NaYCu2P2 (P-3m1)
functional: DFT (r2SCAN)
principal EFG component Vzz at the Cu site: 9.61 ×10²¹ V/m²
EFG asymmetry parameter η at the Cu site: 0.00
absolute value of the nuclear quadrupole coupling constant of copper: 51.1 MHz
maximum copper nuclear quadrupole resonance (NQR) frequency: 25.6 MHz
principal EFG component Vzz at the P site: -0.93 ×10²¹ V/m²
EFG asymmetry parameter η at the P site: 0.00